Calculated properties

CGe2Si5 in P3m1, +1.5% shear strain between [11-20] and [1-100]; MACE-MPA-0 (machine-learned potential); min. optical phonon freq. at Γ (imag. as negative) 73.31 cm^-1
LaMoN$_{3}$ in Cmcm, orthorhombic; HSE06; min. optical phonon freq. at Γ (imag. as negative) 80.97 cm^-1
BRh$_{2}$ in Pnnm, orthorhombic; PET-OMat-S (machine-learned potential); min. optical phonon freq. at Γ (imag. as negative) 88.72 cm^-1
RbSr2O6At in R-3; PBEsol; min. optical phonon freq. at Γ (imag. as negative) 82.72 cm^-1; direction-averaged optical dielectric constant 3.592; n$_{∞}$ (orientational average) 1.895; birefringence Δn (n$_{e}$ − n$_{o}$) 0.055
KLi$_{2}$Sb in R3m, rhombohedral; PBEsol; min. optical phonon freq. at Γ (imag. as negative) 58.84 cm^-1
Ba$_{2}$BiNSr in P4/mmm, tetragonal; AM05; min. optical phonon freq. at Γ (imag. as negative) -68.30 cm^-1
CGaOSc in R$\bar{3}$m, rhombohedral; PBEsol; min. optical phonon freq. at Γ (imag. as negative) 101.0 cm^-1; direction-averaged optical dielectric constant 8.911; n$_{∞}$ (orientational average) 2.985
CdLa3O in Pm-3m, +2% uniaxial strain along [110]; PET-MAD-S 1.6 (machine-learned potential); min. optical phonon freq. at Γ (imag. as negative) 57.11 cm^-1
ordered Hf$_{0.5}$Ti$_{0.5}$CoW in Imm2, orthorhombic; HSE06; min. optical phonon freq. at Γ (imag. as negative) 56.41 cm^-1
AsGa in P4/nmm, tetragonal; rev-vdW-DF2 (remark: doubtful: the pseudopotential, basis or grid may have caused an error); min. optical phonon freq. at Γ (imag. as negative) -31.15 cm^-1
CdCuLu in P6$_{3}$/mmc, hexagonal; HSE06; min. optical phonon freq. at Γ (imag. as negative) 69.89 cm^-1
Ag2Cu3Al2 in C2/m, -3% uniaxial strain along [001]; PBEsol (remark: doubtful: it relaxed to a cell whose proportions differ from the given one's by over 8%); min. optical phonon freq. at Γ (imag. as negative) 88.46 cm^-1